{"compound": "Fe₃O₈Pa", "space_group": "Cmmm", "method": "r2SCAN+U", "remark": "the magnetic order is undecided", "maximum on-site magnetic moment [Bohr magnetons]": 3.91, "magnetisation μ0M [T]": 0.25, "energy by which FM order is favored over the best competing order [meV per magnetic atom]": -84}
{"compound": "Li₃MnZn₄", "space_group": "P4/mmm", "method": "MACE-MPA-0 (machine-learned potential)", "remark": "without LO-TO splitting", "top zone-centre optical mode [cm⁻¹]": 315}
{"compound": "As₃Ni₂", "space_group": "R-3c", "method": "r2SCAN", "Ni 3d orbital occupancy per atom": 8.8, "occupied Ni 3d band center relative to the Fermi level [eV]": -2.75, "As 4s orbital occupancy per atom": 1.8, "occupied As 4s band center relative to the Fermi level [eV]": -11.32, "As 4p orbital occupancy per atom": 3.5, "occupied As 4p band center relative to the Fermi level [eV]": -3.87}
{"compound": "Al₃Mo₄O₂₀Ta", "space_group": "P-1", "method": "r2SCAN+U", "crystal density [g/cm^3]": 4.07, "decomposition energy (negative if stable) [meV atom⁻¹]": 139}
{"compound": "ordered CdS₀.₈Se₀.₂", "space_group": "I4/m", "system": "+2% uniaxial strain along [001]", "method": "vdW-DF-C09", "cell volume per atom [Å^3/atom]": 20.8}
{"compound": "C₆H₁₆I₂N₂Pt", "space_group": "C2/c", "method": "r2SCAN+rVV10", "N 2p orbital occupancy per atom": 3.1, "mean energy of the filled nitrogen 2p states measured from the valence band edge [eV]": -5.82, "H 1s orbital occupancy per atom": 0.7, "mean energy of the filled hydrogen 1s states measured from the valence band edge [eV]": -5.64, "Pt 5d orbital occupancy per atom": 8.8, "mean energy of the filled platinum 5d states measured from the valence band edge [eV]": -1.55}
{"compound": "InGaS2", "space_group": "Pmn21", "method": "r2SCAN", "remark": "without LO-TO splitting", "top zone-centre optical mode [cm⁻¹]": 371}
{"compound": "Ir2In3", "space_group": "I4/mmm", "method": "r2SCAN", "crystal density [g/cm^3]": 13.08, "decomposition energy (negative if stable) [meV atom⁻¹]": 185, "E_coh [eV per atom]": 4.36, "D(EF) [per eV per atom]": 0.43}
{"compound": "AlFe₃Ni₄", "space_group": "I4/mmm", "method": "r2SCAN", "σ_abs/V for a small spherical nanoparticle in water at λ = 400–700 nm [μm²/μm³]": 14, "σ_abs/V for a small spherical nanoparticle in water at λ = 700–1350 nm [μm²/μm³]": 5.8}
{"compound": "CaPdSn3", "space_group": "I4mm", "system": "119Sn Mössbauer spectrum", "method": "r2SCAN", "average isomer shift relative to CaSnO₃ or SnO₂ [mm/s]": 2.20}
{"compound": "wurtzite-stannite Ag₂GeS₄Zn", "system": "neutral Ge vacancy, Ge-rich", "method": "r2SCAN", "change in total magnetic moment [Bohr magnetons]": 0.0}
{"compound": "Ca₃PdZn", "space_group": "P2₁/m", "method": "r2SCAN", "magnitude of e²qQ/h at the Zn site [MHz]": 7.25, "highest Zn NQR frequency [MHz]": 2.12}